SiTaC2 [R-3m] was studied in PET-MAD-S 1.6 (machine-learned potential), where its isotropic shear modulus μ (Hill approximation) equals 133.1 GPa, its Hill-averaged Young's modulus equals 341.4 GPa, its elastic stiffness constant C11 equals 453.1 GPa, its elastic stiffness constant C12 equals 173.5 GPa, its elastic stiffness constant C13 equals 122.4 GPa and its elastic stiffness constant C33 equals 623.8 GPa.

anti-Ruddlesden-Popper Ba4OSb2 was studied in DFT-PBEsol, where its isotropic shear modulus μ (Hill approximation) equals 22.37 GPa, its Hill-averaged Young's modulus equals 56.27 GPa, its elastic stiffness constant C11 equals 79.27 GPa, its elastic stiffness constant C12 equals 19.72 GPa and its elastic stiffness constant C13 equals 21.57 GPa.

Within DFT (LDA), Mg2O6SiTi [R3, no. 146] is found to have an isotropic shear modulus μ (Hill approximation) of 107.8 GPa, a Hill-averaged Young's modulus of 273.7 GPa, a highest phonon frequency at q = 0 for the cell used in the calculation of 735.9 cm-1, an E_mix (ref. MgTiO3 and MgSiO3, both R-3) of 28.66 meV atom⁻¹, a ν_VRH of 0.270 and a longitudinal sound velocity vl (polycrystalline) of 9.279 km s⁻¹.

AlGa2O6Sc [R3, no. 146] was studied in DFT-PBE, where its isotropic shear modulus μ (Hill approximation) equals 88.41 GPa, its Hill-averaged Young's modulus equals 229.9 GPa, its elastic stiffness constant C11 equals 348.9 GPa, its elastic stiffness constant C12 equals 160.3 GPa and its elastic stiffness constant C13 equals 107.0 GPa.

Within PET-OMAD-S (machine-learned potential), Ga2AlN3 [I-4m2] is found to have an isotropic shear modulus μ (Hill approximation) of 103.7 GPa, a Hill-averaged Young's modulus of 262.2 GPa, an elastic stiffness constant C11 of 354.3 GPa, an elastic stiffness constant C12 of 59.57 GPa, an elastic stiffness constant C13 of 143.9 GPa and an elastic stiffness constant C33 of 265.7 GPa.

Within MACE-MPA-0 (machine-learned potential), B3CTa8 [P422, no. 89] is found to have an isotropic shear modulus μ (Hill approximation) of 122.9 GPa, a Hill-averaged Young's modulus of 319.0 GPa, a highest phonon frequency at q = 0 for the cell used in the calculation of 518.5 cm-1, a ν_VRH of 0.297, a longitudinal sound velocity vl (polycrystalline) of 5.298 km s⁻¹ and a transverse elastic wave velocity in the polycrystal of 2.845 km s⁻¹.

Within PET-MAD-S 1.6 (machine-learned potential), Ti3CN2 [P-3m1] is found to have an isotropic shear modulus μ (Hill approximation) of 165.9 GPa, a Hill-averaged Young's modulus of 408.1 GPa, an elastic stiffness constant C11 of 466.3 GPa, an elastic stiffness constant C12 of 139.7 GPa, an elastic stiffness constant C13 of 155.4 GPa and an elastic stiffness constant C33 of 433.4 GPa.

Within PET-OMAD-S (machine-learned potential), MgCuSn [F-43m] is found to have an isotropic shear modulus μ (Hill approximation) of 36.54 GPa, a Hill-averaged Young's modulus of 92.86 GPa, an elastic stiffness constant C11 of 113.9 GPa, an elastic stiffness constant C12 of 44.28 GPa, an elastic stiffness constant C44 of 37.75 GPa and a ν_VRH of 0.271.

Within PET-OMat-S (machine-learned potential), N4NbTi2Zr [P4/mmm, no. 123] is found to have an isotropic shear modulus μ (Hill approximation) of 140.2 GPa, a Hill-averaged Young's modulus of 357.0 GPa, an elastic stiffness constant C11 of 445.4 GPa, an elastic stiffness constant C12 of 222.1 GPa, an elastic stiffness constant C13 of 123.8 GPa and an elastic stiffness constant C33 of 530.9 GPa.

Within PET-OMat-S+D3(BJ) (machine-learned potential), Al2As2InP [I-4m2, no. 119] is found to have an isotropic shear modulus μ (Hill approximation) of 34.56 GPa, a Hill-averaged Young's modulus of 89.16 GPa, an elastic stiffness constant C11 of 126.3 GPa, an elastic stiffness constant C12 of 32.53 GPa, an elastic stiffness constant C13 of 55.21 GPa and an elastic stiffness constant C33 of 98.07 GPa.

antiperovskite Ca3OPb [Pm-3m, no. 221] was studied in DFT-PBEsol, where its isotropic shear modulus μ (Hill approximation) equals 47.37 GPa, its Hill-averaged Young's modulus equals 111.4 GPa, its elastic stiffness constant C11 equals 111.1 GPa, its elastic stiffness constant C12 equals 30.43 GPa, its elastic stiffness constant C44 equals 52.75 GPa and its ν_VRH equals 0.176.

germanium carbide [R-3m, no. 166] (+1.2% biaxial strain parallel to (0001)) was studied in DFT-PBEsol, where its isotropic shear modulus μ (Hill approximation) equals 129.2 GPa, its Hill-averaged Young's modulus equals 300.2 GPa, its elastic stiffness constant C11 equals 350.6 GPa, its elastic stiffness constant C12 equals 53.64 GPa and its elastic stiffness constant C13 equals 30.62 GPa.

Cd4S2SeTe [Cm, no. 8] was studied in revPBE, where its isotropic shear modulus μ (Hill approximation) equals 12.96 GPa, its Hill-averaged Young's modulus equals 35.15 GPa, its ν_VRH equals 0.356, its longitudinal sound velocity vl (polycrystalline) equals 3.436 km s⁻¹ and its transverse elastic wave velocity in the polycrystal equals 1.623 km s⁻¹.

Within DFT-PBEsol, GaN2Sc [R-3m, no. 166] is found to have an isotropic shear modulus μ (Hill approximation) of 105.9 GPa, a Hill-averaged Young's modulus of 273.7 GPa, an elastic stiffness constant C11 of 429.8 GPa, an elastic stiffness constant C12 of 137.3 GPa and an elastic stiffness constant C13 of 103.2 GPa.

BrO3Rb [R3m, no. 160] was studied in PET-OMAD-S (machine-learned potential), where its isotropic shear modulus μ (Hill approximation) equals 12.29 GPa, its Hill-averaged Young's modulus equals 30.39 GPa, its elastic stiffness constant C11 equals 42.21 GPa, its elastic stiffness constant C12 equals 12.77 GPa, its elastic stiffness constant C13 equals 11.78 GPa and its elastic stiffness constant C33 equals 23.10 GPa.

Within MACE-MPA-0 (machine-learned potential), LiAg7 [Fm-3m] is found to have an isotropic shear modulus μ (Hill approximation) of 24.98 GPa, a Hill-averaged Young's modulus of 67.27 GPa, an elastic stiffness constant C11 of 89.39 GPa, an elastic stiffness constant C12 of 64.98 GPa, an elastic stiffness constant C44 of 40.18 GPa and a ν_VRH of 0.347.